DFT results

Formula; Space group; Case; Method; Remark; Result
GeIrSe4; C2/m; -; r2SCAN+rVV10; -; product of resistivity and electron mean free path along the least favourable axis 44.1 ×10⁻¹⁶ Ω m²
WAl4; I4/m; -; MACE-MPA-0 (machine-learned potential); doubtful: the cell is unstable against strain in DFT; "G_Hill 94.90 GPa; E_VRH 238.9 GPa; C11 266.7 GPa; C12 110.7 GPa; C13 125.7 GPa; C33 228.8 GPa"
CuAlTi₂; P4/mmm, no. 123; -; N12; without LO-TO splitting; ω_max(Γ) 390 cm^-1
amorphous Sn67Zn33 oxide; -; -; r2SCAN+rVV10; a learned potential made the glass; "harmonic cV at 500 K 0.468 J/(g K); harmonic cV at 600 K 0.483 J/(g K)"
BaAuAs; P63/mmc; -; r2SCAN+rVV10; -; "per-axis rms displacement of Ba atoms from equilibrium at 0 K 0.039 Å; per-axis rms displacement of Au atoms from equilibrium at 0 K 0.037 Å; per-axis rms displacement of As atoms from equilibrium at 0 K 0.044 Å"
CsIO₃ (cesium iodate); R3m, no. 160; -; r2SCAN; -; "centre of the most intense infrared absorption band 740 cm^-1; highest infrared intensity among the vibrational modes 1347 km/mol; total infrared absorption intensity 1915 km/mol; highest polar LO phonon frequency 806 cm^-1"
GdK₃Br₆; C2, no. 5; -; r2SCAN+rVV10; -; calculated electronic band gap 3.69 eV
Au₂PdMn; P4/mmm, no. 123; -; r2SCAN with spin–orbit coupling; -; local orbital moment on Pd for spin quantisation along the a axis 0.008 Bohr magnetons
m-zirconia; -; titanium substitutional on zirconium neighboring a zirconium vacancy; r2SCAN; "the host may rearrange around Ti_Zr–v_Zr(0); Ti_Zr–v_Zr can rearrange into a lower defect"; metastable trap level Et − Ev (0/1-) 1.17 eV
HfZr2Fe9; R-3m; -; r2SCAN; -; volume 14.2 Å3/atom
GaBiTeO₆; P312, no. 149; oxygen vacancy, growth conditions giving the lowest defect formation energy; r2SCAN with HSE06 band edges; further charges may be stable; defect formation energy at mid-gap 1.38 eV
Cu₂CaO₄; I4₁/a, no. 88; oxygen vacancy; r2SCAN with HSE06 band edges; further charges may be stable; "zero-phonon energy for electron capture at a centre of charge +2 1.55 eV; relaxation energy for electron capture in charge state +2 0.17 eV; average phonon energy for electron capture in charge state +2 57 meV; HR factor S, lower limit (e⁻ capture, charge state +2) 2.9; classical energy barrier to non-radiative electron capture by the defect in charge state +2 2.84 eV; emission peak energy for radiative electron capture in charge state +2 1.38 eV"
ordered LiTlSe₀.₅S₁.₅; C2, no. 5; -; r2SCAN; -; electron effective mass 0.30 m₀
(001)-oriented FeMnCaP₂ surface; I4̄m2, no. 119; terminated by a half-occupied layer of Ca, with P beneath; r2SCAN; -; surface energy 0.69 J/m²
AgLaBaTe₂S; Cmcm, no. 63; T = 300 K; r2SCAN+rVV10; -; "median free path of the heat carriers 28 nm; median speed of heat-carrying phonons 1.8 km/s; τ_median of heat-conducting phonons 16 ps"
Pt₆RuTa₂; C2/m, no. 12; -; r2SCAN; -; "distance between the nearest tantalum and platinum atoms 2.66 Å; distance between nearest platinum atoms 2.68 Å; distance between the nearest tantalum and ruthenium atoms 2.71 Å"